Compound & Space group & Functional & Unit cell volume (8 atoms) [Å³] \\
\hline
Nb6MoRh & Pmmm & PBEsol & 133.4 \\